Calculated properties

With HSE06, we obtain for Ga2AlInPAs3 (Pm) (3 + 3 superlattice) an effective mass of electrons of 0.09 m_0.

With r2SCAN, we obtain for Rb5NbO4F2 (Amm2, No. 38) an effective mass of electrons of 0.59 m_0.

Calculations on Ba3In2P4 (C2/c) with r2SCAN+rVV10 yield an effective mass of electrons of 0.71 m_0.

Calculations on ordered Sn0.5Si0.5O2 (P312, No. 149) with mBJ yield an effective mass of electrons of 0.87 m_0.

With r2SCAN+U, we obtain for Mn2CrO4 (C2/c, No. 15) an effective mass of electrons of 1.60 m_0.

With PBEsol, we obtain for Al2Ti2O7 (C2/c, No. 15) (+2.25% axial strain along [001] at fixed cross-section) an effective mass of electrons of 2.29 m_0.

Calculations on NaZnGaF6 (P-31c) with r2SCAN yield an effective mass of electrons of 0.57 m_0.

Calculations on RbGaH3 (Imm2) with r2SCAN yield an effective mass of electrons of 0.77 m_0.